crystal & case & method & holes' conductivity mass on HSE06's bands [mₑ] \\
\hline
defect chalcopyrite zinc aluminum telluride & carriers: holes & a thermal average over PBEsol's bands (fitted to HSE06's, with spin-orbit coupling) & 0.683 \\